## LiYMgWN4 (Pc, no. 7)
r2SCAN, harmonic, at constant volume results
harmonic heat capacity at 298 K by r2SCAN: 145.6 J/(mol K)

## non-crystalline As47Ge9Te44
r2SCAN+rVV10 results
remark: a learned potential made the glass
vibrational entropy at 300 K: 5.32 k_B per atom
zero-point energy: 23.2 meV/atom

## Y4RuCo (I422, no. 97)
PBEsol+DMFT results
electronic heat capacity coefficient γ: 19.836 mJ/(mol K²)

## Mg6Sn2Si (Immm, no. 71)
r²SCAN results
vibrational entropy (50 K): 22.5 J/(mol K)
vibrational entropy (100 K): 82.8 J/(mol K)
vibrational entropy (200 K): 196.2 J/(mol K)
vibrational entropy (298 K): 276.3 J/(mol K)
vibrational entropy (600 K): 427.5 J/(mol K)
vibrational entropy (1000 K): 540.9 J/(mol K)

## NiV2Se4 (P-1)
PBEsol+DMFT results
electronic heat capacity coefficient γ: 30.527 mJ/(mol K²)

## Lu2Co12P7 (P-6, no. 174)
r²SCAN results
energy above hull: 1 meV/atom
cohesive energy: 4.97 eV/atom
states at Fermi level: 0.37 per eV per atom
unenhanced Sommerfeld coefficient: 18.3 mJ/(mol K²)
density: 8.71 g/cm³

## non-crystalline 74.2HfO2-25.8La2O3 (mol%)
r2SCAN+rVV10 results
remark: a learned potential made the glass
vibrational entropy at 300 K: 2.75 k_B per atom
zero-point energy: 59.9 meV/atom

## La3NiRh (C2/m, no. 12)
r²SCAN results
energy above hull: 50 meV/atom
cohesive energy: 4.80 eV/atom
states at Fermi level: 0.86 per eV per atom
unenhanced Sommerfeld coefficient: 10.20 mJ/(mol K²)
density: 6.72 g/cm³

## W3Ti (Pm-3n, no. 223)
PBEsol+DMFT results
electronic heat capacity coefficient γ: 12.124 mJ/(mol K²)

## ScZrFe (C2/m, no. 12)
r²SCAN results
energy above hull: 134 meV/atom
cohesive energy: 4.77 eV/atom
states at Fermi level: 0.82 per eV per atom
unenhanced Sommerfeld coefficient: 5.76 mJ/(mol K²)
density: 5.37 g/cm³

## ordered Ga0.5Al0.5Sb (R3m, no. 160)
r2SCAN+rVV10 results
isochoric heat capacity (50 K): 16.6 J/(mol K)
isochoric heat capacity (100 K): 30.8 J/(mol K)
isochoric heat capacity (200 K): 42.8 J/(mol K)
isochoric heat capacity (298 K): 46.4 J/(mol K)
isochoric heat capacity (600 K): 49.0 J/(mol K)
isochoric heat capacity (1000 K): 49.6 J/(mol K)

## Ag2Cl3 (C2/c, no. 15)
r2SCAN+rVV10 results
energy above hull: 6 meV/atom
cohesive energy: 2.69 eV/atom
states at Fermi level: 0.58 per eV per atom
unenhanced Sommerfeld coefficient: 6.85 mJ/(mol K²)
density: 4.78 g/cm³

## Ba5Bi3F (I4/mcm)
r2SCAN+rVV10 results
vibrational entropy (50 K): 114.3 J/(mol K)
vibrational entropy (100 K): 234.0 J/(mol K)
vibrational entropy (200 K): 377.1 J/(mol K)
vibrational entropy (298 K): 464.4 J/(mol K)
vibrational entropy (600 K): 620.1 J/(mol K)
vibrational entropy (1000 K): 734.4 J/(mol K)

## Mg4RhIn3 (P4/mmm, no. 123)
r²SCAN results
energy above hull: 39 meV/atom
cohesive energy: 2.68 eV/atom
states at Fermi level: 0.36 per eV per atom
unenhanced Sommerfeld coefficient: 6.88 mJ/(mol K²)
density: 5.52 g/cm³

## TiMoGe2Si2 (Amm2, no. 38)
PBEsol+DMFT results
electronic heat capacity coefficient γ: 6.264 mJ/(mol K²)

## CsPd2Bi (Pmmn, no. 59)
r2SCAN+rVV10 results
energy above hull: 35 meV/atom
cohesive energy: 3.37 eV/atom
states at Fermi level: 0.56 per eV per atom
unenhanced Sommerfeld coefficient: 5.24 mJ/(mol K²)
density: 7.68 g/cm³
formation energy with spin-orbit coupling: -0.293 eV/atom

## SrMoSbO6 (P-31c, no. 163)
r2SCAN+U results
isochoric heat capacity (50 K): 33.3 J/(mol K)
isochoric heat capacity (100 K): 75.6 J/(mol K)
isochoric heat capacity (200 K): 135.0 J/(mol K)
isochoric heat capacity (298 K): 170.1 J/(mol K)
isochoric heat capacity (600 K): 207.9 J/(mol K)
isochoric heat capacity (1000 K): 217.8 J/(mol K)

## Hf2GeN4 (Pnma, no. 62)
PET-OMat, harmonic, at constant volume, on a structure that the potential relaxed and DFT didn't results
harmonic heat capacity at 298 K by a learned potential: 129.5 J/(mol K)

## BaPt3O6 (Cmmm, no. 65)
r²SCAN results
lowest optical phonon at the zone centre (negative if imaginary): 69.43 cm⁻¹
mean linear thermal expansion coefficient at 300 K: 4.730 10⁻⁶/K
mean Grüneisen parameter at 300 K: 1.043
heat capacity at constant pressure at 300 K: 194.9 J/(mol K)
entropy at 298.15 K: 212.2 J/(mol K)

## Y2Pt5Au (Pbam, no. 55)
r²SCAN results
energy above hull: 0.0 meV/atom
cohesive energy: 6.04 eV/atom
states at Fermi level: 0.40 per eV per atom
unenhanced Sommerfeld coefficient: 7.44 mJ/(mol K²)
density: 16.01 g/cm³
formation energy with spin-orbit coupling: -0.989 eV/atom

## TiRh2Al (P4/mmm, no. 123)
PBEsol+DMFT results
electronic heat capacity coefficient γ: 7.304 mJ/(mol K²)

## Cs3PaPu2Te6 (C2/m)
r2SCAN+rVV10 results
energy above hull: 0.0 meV/atom
cohesive energy: 4.03 eV/atom
states at Fermi level: 0.89 per eV per atom
unenhanced Sommerfeld coefficient: 25.1 mJ/(mol K²)
density: 6.37 g/cm³
formation energy with spin-orbit coupling: -1.359 eV/atom

## La4Pd3Au5 (Pm)
r²SCAN results
energy above hull: 15 meV/atom
cohesive energy: 4.64 eV/atom
states at Fermi level: 0.49 per eV per atom
unenhanced Sommerfeld coefficient: 13.9 mJ/(mol K²)
density: 11.23 g/cm³
formation energy with spin-orbit coupling: -0.882 eV/atom

## ThAsTe (P4/nmm, no. 129)
r2SCAN+rVV10 results
energy above hull: 12 meV/atom
cohesive energy: 5.34 eV/atom
states at Fermi level: 0.21 per eV per atom
unenhanced Sommerfeld coefficient: 1.50 mJ/(mol K²)
density: 8.80 g/cm³
formation energy with spin-orbit coupling: -1.367 eV/atom